DFT-PBEsol run on stannite SnHgCu2Te4, -1.5% biaxial strain in the (100) plane finished: energy relative to the unstrained cell = 2.483 meV/atom, mean in-plane stress, positive in tension = -0.879 GPa
DFT-PBEsol run on Cu4Y3Ge4 (Immm), +3% uniaxial strain along [001] finished: energy relative to the unstrained cell = 9.001 meV/atom, uniaxial stress, positive in tension = 5.418 GPa